GeHf3O8 in Pmmm
functional: PET-OMAD-S (machine-learned potential)
unit-cell volume (Z = 1): 140.5 Å³

Ba2Br5ClInTl in P1, No. 1
functional: r2SCAN
unit-cell volume (Z = 1): 419.5 Å³

Y4GeSe8 in F-43m
functional: r2SCAN+rVV10
unit-cell volume (52 atoms): 1480 Å³
volume per atom: 28.46 Å³

Rh2SbTe2 in C2/m, No. 12
functional: r2SCAN+rVV10
unit-cell volume: 438.0 Å³
number of formula units Z: 4